First-principles data

crystal & symmetry & system & functional & remark & result \\
\hline
Bi₂O₆Se & Ccce & point defect V_O, on the 16i (0.16, 0.18, 0.41) site & hybrid DFT (HSE06) & further charges may be stable & (+2/0) defect level above the top of the valence band 1.22 eV; (+2/0) defect level below the bottom of the conduction band 2.31 eV \\
SnO & Pmn21 & interstitial Sn & r²SCAN+rVV10 with HSE06 band edges & further charges may be stable & (+2/+1) defect level above the top of the valence band 1.07 eV; (+2/+1) defect level below the bottom of the conduction band 1.01 eV \\
zinc oxide (ZnO) & P6₃mc & point defect F_O, Wyck. 2a, frac. coords. 0 0 0.13 & DD-RSH-CAM & - & (+1/0) defect level above the top of the valence band 3.75 eV; donor ionization energy (+1/0) 0.03 eV \\
CuZnGaSe3 & Cm & Mg on Cu's site & r²SCAN with HSE06 band edges & - & (+1/0) defect level above the top of the valence band 1.18 eV; donor ionization energy (+1/0) 0.01 eV \\
Hf₃Y₄O₁₂ & P1̄ & point defect Yᵢ & r²SCAN with HSE06 band edges & further charges may be stable & (+3/+1) defect level above the top of the valence band 4.65 eV; (+3/+1) defect level below the bottom of the conduction band 1.47 eV \\
Ba(OH)I & Pnma & Sm on Ba's site & hybrid DFT (HSE06) & 4f levels left out & (+1/-1) defect level above the top of the valence band 4.23 eV; (+1/-1) defect level below the bottom of the conduction band 1.04 eV \\
quartz (silica) & P3₂21 & N_O–Cuᵢ pair & DFT (r2SCAN) & - & (+2/+1) defect level above the top of the valence band -0.11 eV; (+1/0) defect level above the top of the valence band 2.17 eV \\
Na2HgO2 & I4/mmm & interstitial H & DD-RSH-CAM & further charges may be stable & (+1/0) defect level above the top of the valence band 3.59 eV; donor ionization energy (+1/0) 1.01 eV; acceptor ionization energy (0/-1) 4.01 eV; (0/-1) defect level below the bottom of the conduction band 0.59 eV \\
TmRbO₂ & R3̄m & point defect Cl_O & hybrid DFT (HSE06) & further charges may be stable; 4f levels left out & (+1/0) defect level above the top of the valence band 5.12 eV; donor ionization energy (+1/0) 0.04 eV \\
BaSr2As2 & P-3m1 & O on As's site & hybrid DFT (HSE06) & - & (+1/0) defect level above the top of the valence band 1.58 eV; donor ionization energy (+1/0) 0.45 eV \\
AuYBaS₃ & Cmcm & point defect V_Y & hybrid DFT (HSE06) & By its imaginary polar vibration the perfect crystal would distort at 0 K, and these numbers are for the undistorted form & (-2/-3) defect level above the top of the valence band 0.56 eV; (-2/-3) defect level below the bottom of the conduction band 1.92 eV \\
CaSr₄O₅ & I4/m & point defect La_Sr & hybrid DFT (HSE06) & further charges may be stable & (+1/0) defect level above the top of the valence band 4.87 eV; donor ionization energy (+1/0) 0.02 eV \\
V₂Zn₄O₉ & P2₁ & interstitial vanadium & r²SCAN with HSE06 band edges & further charges may be stable & (+4/+3) defect level above the top of the valence band 1.65 eV; (+4/+3) defect level below the bottom of the conduction band 2.34 eV; (+3/+2) defect level above the top of the valence band 2.42 eV; (+3/+2) defect level below the bottom of the conduction band 1.57 eV \\
Cs3Al2Sb3 & P21/m & C on Sb's site, site 2e at 0.32 0.25 0.46 & r²SCAN+rVV10 with HSE06 band edges & further charges may be stable & (+1/-1) defect level above the top of the valence band 0.45 eV; (+1/-1) defect level below the bottom of the conduction band 0.81 eV \\
glassy O₀.₆Ga₀.₄ & - & point defect Cl_O, arithmetic mean over sites & DFT (r2SCAN) & the same calculation in HSE06 failed its lab check; a learned potential made the glass; only 2 of 6 sites gave a value & (+1/0) defect level above the top of the valence band 3.11 eV; acceptor ionization energy (0/-1) 2.51 eV \\
Nb₇TaLi₈O₂₄ & R3 & point defect Li_Nb, Wyck. 3a, frac. coords. 0 0 0.28 & hybrid DFT (HSE06) & further charges may be stable & (+4/+3) defect level above the top of the valence band 0.18 eV; (+4/+3) defect level below the bottom of the conduction band 4.95 eV; (+3/+2) defect level above the top of the valence band 0.52 eV; (+3/+2) defect level below the bottom of the conduction band 4.60 eV; (+2/+1) defect level above the top of the valence band 0.87 eV; (+2/+1) defect level below the bottom of the conduction band 4.26 eV \\
BaGeF6 & R-3m & Pm on Ba's site & hybrid DFT (HSE06) & 4f levels left out & (+1/-1) defect level above the top of the valence band 6.13 eV; (+1/-1) defect level below the bottom of the conduction band 2.44 eV \\
monoclinic HfO2 & P21/c & C on O's site next to W on Hf's site & PBE0 & the host may rearrange around C_O–W_Hf(+8); C_O–W_Hf(+8) may not be converged; the host may rearrange around C_O–W_Hf(+7); C_O–W_Hf(+7) may not be converged; C_O–W_Hf can rearrange into a lower defect & (+8/+7) defect level above the top of the valence band 1.79 eV \\
HgCdTe2 & P3m1 & In on Cd's site & DD-RSH-CAM & - & (+1/0) defect level above the top of the valence band 0.87 eV; donor ionization energy (+1/0) 0.00 eV \\
Ti₂In₂O₇ & C2/m & point defect Sn_In & r²SCAN with HSE06 band edges & further charges may be stable & (+1/-1) defect level above the top of the valence band 4.03 eV; (+1/-1) defect level below the bottom of the conduction band 0.84 eV \\
rhombohedral LaGaO3 & R-3c & N on O's site & hybrid DFT (HSE06) & - & acceptor ionization energy (0/-1) 1.86 eV; (0/-1) defect level below the bottom of the conduction band 3.62 eV \\
CaV2O6 & C2/m & N on O's site, site 4i at 0.25 0 0.4 & hybrid DFT (HSE06) & further charges may be stable & acceptor ionization energy (0/-1) 2.36 eV; (0/-1) defect level below the bottom of the conduction band 2.14 eV \\
LaSb3O9 & Cmcm & Ni on Sb's site, site 8f at 0 0.38 0.59 & r²SCAN with HSE06 band edges & further charges may be stable & acceptor ionization energy (0/-1) 1.21 eV; (0/-1) defect level below the bottom of the conduction band 2.30 eV; (-1/-2) defect level above the top of the valence band 2.56 eV; (-1/-2) defect level below the bottom of the conduction band 0.95 eV; (-2/-3) defect level above the top of the valence band 3.28 eV \\
Cu₃Tb₃Sb₄ & I4̄3d & point defect Cuᵢ & hybrid DFT (HSE06) & 4f levels left out & (+1/0) defect level above the top of the valence band 0.58 eV; donor ionization energy (+1/0) 0.00 eV \\
ZnAlSbTe & R3m & O on Sb's site & hybrid DFT (HSE06) & - & (+1/-1) defect level above the top of the valence band 0.88 eV; (+1/-1) defect level below the bottom of the conduction band 1.17 eV \\
amorphous TiO2 & - & Os on Ti's site, mean over sites & hybrid DFT (HSE06) & this method failed its lab check; a learned potential made the glass & (-1/-2) defect level above the top of the valence band 3.52 eV; (-1/-2) defect level below the bottom of the conduction band 0.72 eV; (0/-2) defect level above the top of the valence band 3.40 eV; (0/-2) defect level below the bottom of the conduction band 0.84 eV \\
GaAl2P3 & Cc & Co on Ga's site & r²SCAN with HSE06 band edges & further charges may be stable & (+1/-1) defect level above the top of the valence band 0.57 eV; (+1/-1) defect level below the bottom of the conduction band 1.72 eV \\
Sr₃B₆O₁₁F₂ & P2₁ & point defect V_Sr, Wyck. 2a, frac. coords. 0.44 0.64 0.47 & r²SCAN with HSE06 band edges & - & (-1/-2) defect level above the top of the valence band 2.30 eV; (-1/-2) defect level below the bottom of the conduction band 4.94 eV \\
Al₃GaN₄ & Pm & point defect V_N, Wyck. 1a, frac. coords. 0.88 0 0.34 & hybrid DFT (HSE06) & further charges may be stable & (+3/+2) defect level above the top of the valence band 0.68 eV; (+3/+2) defect level below the bottom of the conduction band 4.25 eV; (+2/+1) defect level above the top of the valence band 0.75 eV; (+2/+1) defect level below the bottom of the conduction band 4.18 eV; (+1/0) defect level above the top of the valence band 3.94 eV; donor ionization energy (+1/0) 0.99 eV \\
Ba3ThSe5S2 & Imm2 & Th vacancy & r²SCAN+rVV10 with HSE06 band edges & further charges may be stable & (+2/+1) defect level above the top of the valence band 0.34 eV; (+2/+1) defect level below the bottom of the conduction band 2.14 eV; (+1/0) defect level above the top of the valence band 0.71 eV; donor ionization energy (+1/0) 1.77 eV; acceptor ionization energy (0/-1) 0.93 eV; (0/-1) defect level below the bottom of the conduction band 1.56 eV \\
InSbSe & Cm & Sb vacancy, site 2a at 0.68 0 0.56 & DD-RSH-CAM & - & (+1/0) defect level above the top of the valence band 0.29 eV; donor ionization energy (+1/0) 1.48 eV; acceptor ionization energy (0/-1) 1.10 eV; (0/-1) defect level below the bottom of the conduction band 0.67 eV \\
Cd₄MgTe₅ & R3m & point defect F_Te, Wyck. 3a, frac. coords. 0 0 0.35 & hybrid DFT (HSE06) & - & (+1/-1) defect level above the top of the valence band 1.50 eV; (+1/-1) defect level below the bottom of the conduction band 0.28 eV \\